Simulation summary

Calculations on Ba3O4 [P63mc] with r2SCAN meta-GGA yield a volume of the conventional unit cell (14 atoms) of 329.6 Å³.

Calculations on Cu6Sr2P5 [I4/mmm] with r2SCAN meta-GGA yield a unit cell volume (Z = 2) of 410.8 Å³.

With r2SCAN meta-GGA, we obtain for YInN2 [P4/mmm] a volume of the conventional unit cell of 55.03 Å³ and a number of formula units Z of 1.

With optB86b-vdW, we obtain for KCoF3 [P4/mmm] a volume of the unit cell of 66.29 Å³ and a number of formula units Z of 1.

With rSCAN, we obtain for RbKCa2Sb2 [P4mm] a unit cell volume of 242.4 Å³, a number of formula units Z of 1 and a volume per atom of 40.39 Å³.

Calculations on Co2MoMn [P4/mmm] with SOGGA yield a conventional cell volume (Z = 1) of 45.02 Å³.

Calculations on ScSbTe3 [P21/m] with r2SCAN+rVV10 yield a unit cell volume (Z = 2) of 319.3 Å³.

With r2SCAN+rVV10, we obtain for (C2H6)(CH4)(HCl)2(PBrF2) [P1] a conventional cell volume of 280.3 Å³ and a number of atoms in the cell of 21.

Calculations on BeCrCm3S7 [P63] with r2SCAN meta-GGA yield a volume of the unit cell of 498.5 Å³ and a number of atoms in the cell of 24.

Calculations on SnHgCu2S2Se2 [Fmm2] with HISS yield a volume of the unit cell of 732.2 Å³ and a number of atoms in the cell of 32.

Calculations on L12 AuCu3 [Pm-3m] with DFT (PBEsol) yield a unit cell volume of 51.11 Å³, a number of atoms in the cell of 4 and a volume per atom of 12.78 Å³.

With r2SCAN meta-GGA, we obtain for Ba7Sb3N2 [I4/mmm] a cell volume V (24 atoms) of 850.1 Å³.